Formula  Space group  experiment  Theory  Elastic shear modulus [GPa]  Modulus of elasticity [GPa]
rutile SnO2  P42/mnm  shear modulus = 101.7 GPa, Young's modulus = 263 GPa (298 K)  r2SCAN  99  255
Ti$_2$AsTe$_2$  R$\bar{3}$m  -  PBEsol  31  76